{"compound": "hexagonal Hf₃Zr₃GaBi₂", "space_group": "#189", "system": "(112̄0)-plane biaxial strain: +1.5%", "method": "r²SCAN", "out-of-plane strain normal to (112̄0) [%]": -1.136}
{"compound": "rhombohedral ZrTiPd₂Si₂", "space_group": "#160", "system": "(112̄0)-plane biaxial strain: +0.8%", "method": "HSE", "out-of-plane strain normal to (112̄0) [%]": -0.663}